At the r2SCAN+rVV10 level, monoclinic SnSbAs2 in Cm, No. 8 shows an elastic tensor component C46 of 13.3 GPa.
At the r²SCAN level, orthorhombic Zn2MoTi3 in Cmmm, No. 65 shows a mean interband ε″ (800–2500 nm) of 36.
According to GGA-PBEsol, trigonal Na4Se3S in P3m1, No. 156 has a ΔHf of -0.8 eV atom⁻¹.
At the r²SCAN level, monoclinic CsRbI2Se6 in Pm, No. 6 shows a calculated Eg^dir of 0.256 eV.